Calculated properties

Formula	Space group	Theory	Result
Si3Ge3N8	R3	GGA-PBE	volume of the conventional unit cell (hexagonal axes) 447.3 Å³; number of formula units Z 3
Sc2PdCu	P4/mmm, no. 123	GGA-PBEsol	volume of the unit cell 67.98 Å³; number of formula units Z 1